La2IrZn2 (C2/m)
functional: r²SCAN
La 5d electron count per atom (filled states): 2.5
occupied La 5d band center relative to the Fermi level: -2.09 eV
La 4f electron count per atom (filled states): 0.2
occupied La 4f band center relative to the Fermi level: -1.67 eV
Ir 5d electron count per atom (filled states): 8.2
occupied Ir 5d band center relative to the Fermi level: -2.55 eV

RbTeF6 (R-3m)
functional: r²SCAN
electric field gradient V_zz at Rb: 2.92 ×10²¹ V/m²
η_Q(Rb): 0.00
unsigned quadrupole coupling constant (QCC) of Rb: 9.43 MHz
highest Rb NQR frequency: 4.71 MHz
electric field gradient V_zz at Te: -1.53 ×10²¹ V/m²
η_Q(Te): 0.00

BaCmCl5 (C2/c)
functional: r2SCAN+rVV10
energy above hull (E_hull): 0.0 meV/atom
E_coh: 4.66 eV per atom
density ρ: 5.12 g/cm^3
total magnetic moment: 7 μB per formula unit
formation enthalpy with spin-orbit coupling: -2.798 eV per atom

HfMn4Al8 (I4/mmm)
functional: r²SCAN
magnitude of the Hf spin magnetic moment with spin-orbit coupling: 0.27 μB
magnitude of the Mn spin magnetic moment with spin-orbit coupling: 2.59 μB
net spin magnetic moment including spin–orbit interaction: 9.46 μB per formula unit

Rb2MnSnSe4 (Fddd), 119Sn Mössbauer effect
functional: r2SCAN+rVV10
Sn Mössbauer isomer shift with respect to CaSnO3 or SnO2: 1.47 mm/s
Sn Mössbauer ΔE_Q: -0.15 mm/s
electric field gradient V_zz at Sn: 1.73 ×10²¹ V/m²
η_Q(Sn): 0.48

2H-GaSb, (11-20) surface, terminated by GaSb over GaSb, from the bulk band edges
functional: HSE06
E_vac − E_CBM: 3.86 eV
observed: GaSb (zinc blende, F-43m): surface electron affinity = 4.06 eV

Cd3ZnSe4 (R3m)
functional: PBEsol
lowest q = 0 optical phonon frequency ν_opt (minus sign if imaginary): 28.18 1/cm

Tl2PbCr2O8 (R-3m)
functional: HSE06
calculated direct band gap: 3.32 eV
calculated E_g (with SOC): 2.91 eV
calculated spin-orbit-corrected direct band-gap energy: 3.10 eV

InSb2Se, 2D sheet
functional: optB86b-vdW
calculated E_g: 0.00 eV

Ga7BN8 (Cm), N(i) defect
functional: r2SCAN with HSE06 band edges
remark: further charges may be stable
E_CBM - E(3+/2+): 3.19 eV
E(2+/1+) - E_VBM: 1.01 eV
E_CBM - E(2+/1+): 2.38 eV
E(1+/0) - E_VBM: 1.14 eV
E_CBM - E(1+/0): 2.25 eV

Hf6BP2 (P-62m)
functional: r²SCAN
calculated E_g (with SOC): 0.00 eV

Ca2VO3 (C2/m)
functional: TASK
net spin moment: 0.00 μB per atom